Simulation summary

Compound, Symmetry, Case, Theory, γ_surf [J m-2]
Hf2Cd2N, P-3m1, (01-14) surface, LDA, 1.59